Calculated properties

formula	space group	case	functional	result
CrFe6Ge	P4/mmm	-	r2SCAN	calculated energy gap 0.00 eV
LiAlSi2O6	C2/c	Ti at the Al position, in the growth that favours it most	r2SCAN with HSE06 band edges	defect formation energy of the +1 charge state for EF at the valence band edge -3.77 eV; defect formation energy of the -1 charge state for EF at the valence band edge 6.56 eV; defect formation energy of the -2 charge state for EF at the valence band edge 13.78 eV; defect formation energy of the -3 charge state for EF at the valence band edge 20.55 eV